First-principles data

At the HSE06 level, Na3MnIn3O8 (space group R-3m) shows a calculated band gap E_g of 3.72 eV.
At the HSE06 + spin-orbit coupling level, holes in LiScSiO4 (space group Pnma) shows a Seebeck coefficient at 300 K and a carrier concentration of 1e+18 cm⁻³ of 757 uV/K, a Seebeck coefficient at 300 K and a carrier concentration of 1e+19 cm⁻³ of 559 uV/K, a Seebeck coefficient at 300 K and a carrier concentration of 1e+20 cm⁻³ of 361 uV/K and a Seebeck coefficient at 300 K and a carrier concentration of 1e+21 cm⁻³ of 163 uV/K.